Simulation summary

Crystal, Symmetry, Functional, Result
FeAsO, P21/c, r2SCAN meta-GGA, worst-axis ρ_0λ 107 ×10⁻¹⁶ Ω m²
tetragonal yttrium disilicide (101)/monoclinic zirconia(110), -, r2SCAN+rVV10, shortest nearest-neighbour distance across the interface 2.17 Å; dipole potential step across the interface 0.0687 eV
C18H12N6, "P-1, triclinic", r2SCAN+rVV10 shifted to the HSE06 gap, static index of refraction (electronic only) 1.88; electronic dielectric constant 3.53; refractive index n (λ = 589 nm) 1.95; Δn (long-wavelength limit) 0.461; birefringence at 589 nm 0.522; Abbe coefficient 18
TiNb3Ga2C2, "P3m1, trigonal", r2SCAN meta-GGA, wavelength of the reflectance dip 580 nm; minimum reflectance of the dip 47 %
Pd5Pt2Zn4, C2/m, r2SCAN meta-GGA, absorptive part ε_2 of the interband dielectric function averaged from 800 to 2500 nm 36
CsCu2PuCl8, "P-3m1, trigonal", r2SCAN+rVV10, cell volume per atom 31.6 Å^3/atom
Sc3ZrZn4, "P4/mmm, tetragonal", r2SCAN meta-GGA, enthalpy of formation -0.38 eV/atom
Ti3N4, "Pnma, orthorhombic", r2SCAN meta-GGA, D_calc 4.752 g/cm^3; mean distance to the closest neighbouring atom 1.977 Å; lattice parameter a 9.332 Å; lattice constant b 2.999 Å; unit-cell parameter c 9.971 Å; mean first-shell distance at the Ti site 2.109 Å
AlGeF5, "Immm, orthorhombic", r2SCAN meta-GGA, principal EFG component V_zz at the Al site -1.36 ×10²¹ V/m²; asymmetry parameter of the electric field gradient at Al 0.77; magnitude of C_Q(Al) 4.83 MHz; highest Al NQR frequency 1.33 MHz; principal EFG component V_zz at the Ge site -4.65 ×10²¹ V/m²; asymmetry parameter of the electric field gradient at Ge 0.66
LiAlS2, "R3m, rhombohedral", DFT (PBEsol), hole effective mass m_h* harmonically averaged over directions 0.689 m0; Hill shear modulus 16.50 GPa; isotropic Young's modulus in the Voigt–Reuss–Hill (VRH) scheme 45.57 GPa; elastic stiffness constant C11 138.5 GPa; elastic stiffness constant C12 45.37 GPa
Ni3Cu, "P63/mmc, hexagonal", r2SCAN meta-GGA, real part of the dielectric function at 633 nm -13; ε″(633 nm) 20
TiSn7O16, "Immm, orthorhombic", r2SCAN meta-GGA, modulus of rigidity (G) 100 GPa; Young modulus 259 GPa; lateral contraction ratio ν 0.29; D_calc 6.61 g/cm^3; bulk modulus of elasticity 206 GPa; universal anisotropy index A^U 1.6